Within LDA, Pd₂S₃ (space group R3̄m) is found to have a density of states within about 0.2 eV of the Fermi level of 0.522 states/eV per atom.
RuAl(110)/ZrO₂(110) (polar orthorhombic hafnia type) was studied in r²SCAN+rVV10 (remark: this method failed a lab check: a work of adhesion's change between two substrates), where its work of separation equals 1.76 J/m², its work of adhesion (at most twice the metal's surface energy) equals 1.76 J/m² and its contact angle equals 110 degrees.
Within PBEsol, Sr₂TeSe₂ (space group I4/mmm) is found to have a hole mass (harmonic mean over directions) of 0.514 m_e.
CmCO (space group C2/m) was studied in r2SCAN, where its electron mass (at 3° from a) equals 0.59 m_e, its electron mass (along b) equals 1.4 m_e and its electron mass (at 3° from the normal to the ab plane) equals 2.4 m_e.